Simulation summary

Formula, Symmetry, Theory, Energy given off on taking up solid Al [eV per Al atom], Mass that the first step takes up as Al [%]
Y2InGe2, P4/mbm, DFT-r2SCAN, 0.24, 4.1